Computed values

crystal & space group & functional & c44 [GPa] & VRH Poisson's ratio & aggregate compressional wave velocity V_P [km s⁻¹] & v_t (polycrystal) [km s⁻¹] & θ_D from the mean sound velocity [K] \\
\hline
rhombohedral MnFe3 & R-3m & MEAM (force field) & 66.72 & 0.291 & 5.910 & 3.208 & 467.1 \\
cubic MgRuIrSn & F-43m & DFT (r2SCAN) & 115.8 & 0.266 & 5.321 & 3.006 & 398.7 \\